DFT results

zinc-blende BAs, substitutional Si on the B site (Si_{B}) by hybrid DFT (HSE06) (remark: shallow levels aren't counted) => only stable charge 1 e
2H-MoS2 (space group P63/mmc), Nb on Mo's site next to Se on S's site by hybrid DFT (HSE06) (remark: shallow levels aren't counted) => only stable charge -1 e
2H-WS2 (space group P63/mmc), N on S's site next to Re on W's site by hybrid DFT (HSE06) (remark: shallow levels aren't counted) => only stable charge 0 e
zinc-blende InP (space group F-43m), Cd on In's site next to Se on P's site by hybrid DFT (HSE06) (remark: shallow levels aren't counted) => only stable charge 0 e